{"formula": "BaSr2Pd9", "sg": "R-3m, No. 166", "xc": "DFT-r2SCAN", "real part of the dielectric constant at a wavelength of 633 nm": 0.23, "imaginary permittivity ε″ at 633 nm": 20}
{"formula": "ZrAsP", "sg": "Pnma, No. 62", "xc": "DFT-r2SCAN", "real part of the dielectric constant at a wavelength of 633 nm": 15, "imaginary permittivity ε″ at 633 nm": 18}
{"formula": "LaNiBN", "sg": "P4/nmm, No. 129", "xc": "DFT-r2SCAN", "real part of the dielectric constant at a wavelength of 633 nm": 5.1, "imaginary permittivity ε″ at 633 nm": 7.5}
{"formula": "ScAu2Sn", "sg": "Cmcm, No. 63", "xc": "DFT-r2SCAN", "real part of the dielectric constant at a wavelength of 633 nm": -5.5, "imaginary permittivity ε″ at 633 nm": 28}
{"formula": "Mg2Ga5", "sg": "I4/mmm, No. 139", "xc": "DFT-r2SCAN", "real part of the dielectric constant at a wavelength of 633 nm": 6.9, "imaginary permittivity ε″ at 633 nm": 48}
{"formula": "Cu2MgTe3", "sg": "P21/m, No. 11", "xc": "r²SCAN+rVV10", "real part of the dielectric constant at a wavelength of 633 nm": 3.2, "imaginary permittivity ε″ at 633 nm": 1.1}
{"formula": "La3Ni3Sn", "sg": "P63/m, No. 176", "xc": "DFT-r2SCAN", "real part of the dielectric constant at a wavelength of 633 nm": -2.4, "imaginary permittivity ε″ at 633 nm": 28}
{"formula": "La2Ir4CuGe3", "sg": "P-4m2, No. 115", "xc": "DFT-r2SCAN", "real part of the dielectric constant at a wavelength of 633 nm": 0.29, "imaginary permittivity ε″ at 633 nm": 21}
{"formula": "Sr2Pd6ZnSi", "sg": "C2/m, No. 12", "xc": "DFT-r2SCAN", "real part of the dielectric constant at a wavelength of 633 nm": 1.3, "imaginary permittivity ε″ at 633 nm": 19}
{"formula": "Zn", "sg": "P63/mmc, No. 194", "xc": "DFT-r2SCAN", "real part of the dielectric constant at a wavelength of 633 nm": -20, "imaginary permittivity ε″ at 633 nm": 62}
{"formula": "Ta4AlSiC2", "sg": "P-6m2, No. 187", "xc": "DFT-r2SCAN", "real part of the dielectric constant at a wavelength of 633 nm": -3.5, "imaginary permittivity ε″ at 633 nm": 26}
{"formula": "Y3Ni4Ge2Si2", "sg": "Immm, No. 71", "xc": "DFT-r2SCAN", "real part of the dielectric constant at a wavelength of 633 nm": 6.8, "imaginary permittivity ε″ at 633 nm": 17}
{"formula": "Sc2MgPd2", "sg": "P4/mbm, No. 127", "xc": "DFT-r2SCAN", "real part of the dielectric constant at a wavelength of 633 nm": -6.3, "imaginary permittivity ε″ at 633 nm": 12}
{"formula": "Ti6CN2", "sg": "P42/mnm, No. 136", "xc": "DFT-r2SCAN", "real part of the dielectric constant at a wavelength of 633 nm": 4.5, "imaginary permittivity ε″ at 633 nm": 17}
{"formula": "SrRu2IrGa4", "sg": "R-3m, No. 166", "xc": "DFT-r2SCAN", "real part of the dielectric constant at a wavelength of 633 nm": 0.80, "imaginary permittivity ε″ at 633 nm": 13}
{"formula": "Co3Ge", "sg": "Fm-3m, No. 225", "xc": "DFT-r2SCAN", "real part of the dielectric constant at a wavelength of 633 nm": 3.5, "imaginary permittivity ε″ at 633 nm": 29}
{"formula": "SrPdPtSi2", "sg": "I-4m2, No. 119", "xc": "DFT-r2SCAN", "real part of the dielectric constant at a wavelength of 633 nm": -7.3, "imaginary permittivity ε″ at 633 nm": 10}
{"formula": "Ta5Ga2Sn", "sg": "I4/mcm, No. 140", "xc": "DFT-r2SCAN", "real part of the dielectric constant at a wavelength of 633 nm": 3.7, "imaginary permittivity ε″ at 633 nm": 18}
{"formula": "NbMn4Rh", "sg": "F-43m, No. 216", "xc": "DFT-r2SCAN", "real part of the dielectric constant at a wavelength of 633 nm": 0.08, "imaginary permittivity ε″ at 633 nm": 32}
{"formula": "YZrB4", "sg": "P6/mmm, No. 191", "xc": "DFT-r2SCAN", "real part of the dielectric constant at a wavelength of 633 nm": 10, "imaginary permittivity ε″ at 633 nm": 11}
{"formula": "BaPt2In2", "sg": "C2/c", "xc": "DFT-r2SCAN", "real part of the dielectric constant at a wavelength of 633 nm": -6.7, "imaginary permittivity ε″ at 633 nm": 13}
{"formula": "SrAuGa3", "sg": "Cmcm, No. 63", "xc": "DFT-r2SCAN", "real part of the dielectric constant at a wavelength of 633 nm": -8.8, "imaginary permittivity ε″ at 633 nm": 16}
{"formula": "YAlGe2", "sg": "I4/mmm, No. 139", "xc": "DFT-r2SCAN", "real part of the dielectric constant at a wavelength of 633 nm": 14, "imaginary permittivity ε″ at 633 nm": 23}
{"formula": "Mg3Ag2Sn", "sg": "P4/mmm, No. 123", "xc": "DFT-r2SCAN", "real part of the dielectric constant at a wavelength of 633 nm": -28, "imaginary permittivity ε″ at 633 nm": 15}
{"formula": "CaAg2Si2", "sg": "P4/nmm", "xc": "DFT-r2SCAN", "real part of the dielectric constant at a wavelength of 633 nm": -9.2, "imaginary permittivity ε″ at 633 nm": 8.6}
{"formula": "NiCuSn2", "sg": "P21/m, No. 11", "xc": "DFT-r2SCAN", "real part of the dielectric constant at a wavelength of 633 nm": -8.5, "imaginary permittivity ε″ at 633 nm": 23}
{"formula": "CePr3Pm2N6", "sg": "C2/m, No. 12", "xc": "DFT-r2SCAN", "real part of the dielectric constant at a wavelength of 633 nm": 6.6, "imaginary permittivity ε″ at 633 nm": 4.6}
{"formula": "SrNi4Ge2", "sg": "I4/mcm, No. 140", "xc": "DFT-r2SCAN", "real part of the dielectric constant at a wavelength of 633 nm": -3.7, "imaginary permittivity ε″ at 633 nm": 9.1}
{"formula": "ZrTaAlC", "sg": "P-6m2, No. 187", "xc": "DFT-r2SCAN", "real part of the dielectric constant at a wavelength of 633 nm": 4.7, "imaginary permittivity ε″ at 633 nm": 15}
{"formula": "Sc5O5N", "sg": "C2/m, No. 12", "xc": "DFT-r2SCAN", "real part of the dielectric constant at a wavelength of 633 nm": -2.2, "imaginary permittivity ε″ at 633 nm": 2.2}
{"formula": "Zr3CoCu2", "sg": "Cmmm, No. 65", "xc": "DFT-r2SCAN", "real part of the dielectric constant at a wavelength of 633 nm": -1.2, "imaginary permittivity ε″ at 633 nm": 15}
{"formula": "Zr2Se3", "sg": "C2/m", "xc": "DFT-r2SCAN", "real part of the dielectric constant at a wavelength of 633 nm": 0.63, "imaginary permittivity ε″ at 633 nm": 4.9}